Calculated properties

AlTa2V3 (No. 166) by PBEsol+DMFT → Sommerfeld constant 17.292 mJ/(mol K²)